DFT results

Q: What does SG4 give for La2Y2In2O (space group I4/mmm, no. 139)?
A: The conventional cell volume is 369.9 Å³, the number of formula units Z is 2 and the volume per atom is 26.42 Å³.

Task: estimate the LDA result for Hf2Al (space group P-62m).
Answer: conventional cell volume (Z = 2) 115.4 Å³

Q: What does r2SCAN+rVV10 give for IrSiSe3 (space group P-31m, no. 162)?
A: The conventional cell volume (10 atoms) is 220.3 Å³ and the volume per atom is 22.03 Å³.

Q: What does r2SCAN give for Ca2Rh4PtSb3 (space group P-4m2, no. 115)?
A: The conventional cell volume is 203.5 Å³, the number of formula units Z is 1 and the volume per atom is 20.35 Å³.